At the r2SCAN level, ordered Mg0.5Zn0.5Se (space group P3m1) ([0001] axis strained uniaxially by -3%) shows a ⟨ε_⊥⟩ of 0.863 %.